Simulation summary

Sr2LaVO6 (No. 36)
functional: DFT (r2SCAN)
cell volume (Z = 4): 656.4 Å³

BaAg3Si2 (C2/m)
functional: DFT (r2SCAN)
unit cell volume (Z = 4): 516.0 Å³
volume per atom: 21.50 Å³

YRh2B2C (No. 139)
functional: DFT (r2SCAN)
unit-cell volume: 146.9 Å³
number of atoms in the cell: 12

Zn3STe2 (No. 44)
functional: DFT (r2SCAN)
unit cell volume (Z = 2): 303.4 Å³

FePd9Bi2 (No. 123)
functional: DFT (r2SCAN)
unit cell volume (12 atoms): 195.4 Å³

Hf2V6SiGe3 (No. 5)
functional: DFT (r2SCAN)
cell volume V (24 atoms): 361.8 Å³

Sc2PtGe (P21/m)
functional: DFT (r2SCAN)
unit cell volume: 152.7 Å³
number of formula units Z: 2
volume per atom: 19.09 Å³

K2Ga3 (I4/mmm)
functional: DFT-PBEsol
volume of the conventional unit cell (Z = 4): 538.3 Å³

ZrTiSn2C4 (No. 156)
functional: PET-OMat-S (machine-learned potential)
cell volume V: 126.2 Å³
number of formula units Z: 1

Ca4ZnO5 (R-3m)
functional: rigid-ion Morse (force field)
volume of the unit cell (hexagonal axes, Z = 3): 380.5 Å³
volume per atom: 12.68 Å³

CoNbO4 (No. 109)
functional: r²SCAN+rVV10
volume of the unit cell (Z = 4): 243.4 Å³

Mg3Pb3Se2Te4 (P3m1)
functional: DFT-PBEsol
unit-cell volume: 427.2 Å³
number of formula units Z: 1
volume per atom: 35.60 Å³